First-principles data

## TlNaRb<sub>2</sub>I<sub>4</sub> (P2/m, no. 10)
r2SCAN+rVV10+SOC results
unit cell volume: 343.4 Å³
number of formula units Z: 1

## CrF2 (P21/c)
r2SCAN+U results
volume of the conventional unit cell (6 atoms): 78.36 Å³

## InNaGeSe<sub>4</sub> (P2<sub>1</sub>/c, no. 14)
r2SCAN+rVV10 results
unit-cell volume: 823.5 Å³
number of formula units Z: 4

## InCoMn<sub>2</sub> (P4mm, no. 99)
MACE-MPA-0 (machine-learned potential) results
volume of the conventional unit cell: 55.09 Å³
number of formula units Z: 1